Calculated properties

rVV10 predicts that cubic Sn₄Pd₅Ag₃Zr₄ (P4̄3m, #215) (remark: doubtful: it includes the strain energy of another functional's geometry) has an excess enthalpy over a mechanical mixture of Fm3̄m ZrPd₂Sn and Fm3̄m ZrAg₂Sn of -24.07 meV/atom.